Computed values

Within r²SCAN+rVV10, As2Se2S (R-3m) (remark: has imaginary modes) is found to have a most negative vibrational frequency of the lattice of -52 cm^-1, a phonon cutoff frequency of 286 cm^-1 and an ωLO,max at Γ of 281 cm^-1.
Sr2Sb2O2S3 (C2/m, #12) was studied in r²SCAN (remark: has imaginary modes), where its most negative vibrational frequency of the lattice equals -99 cm^-1, its phonon cutoff frequency equals 660 cm^-1 and its ωLO,max at Γ equals 660 cm^-1.